Within SevenNet-l3i5 (machine-learned potential), tetragonal lanthanum nickel phosphide LaNi2P2 (I4/mmm) is found to have a conventional cell volume of 154.6 Å³ and a number of atoms in the cell of 10.
monoclinic intermetallic Pd5Pt4 (C2/m) was studied in r2SCAN, where its unit cell volume (Z = 2) equals 271.7 Å³.
Within HSE06, tetragonal titanium gallium nitride Ti6Ga2N (I4/mmm) is found to have a conventional cell volume of 264.1 Å³ and a number of atoms in the cell of 18.
monoclinic tin silicide SnSi2 (Pm) was studied in r2SCAN, where its unit cell volume (12 atoms) equals 295.8 Å³.